formula  space group  method  unit cell volume (20 atoms) [Å³]
Ca3GeO  #74  r²SCAN+D3(BJ)-ATM  411.3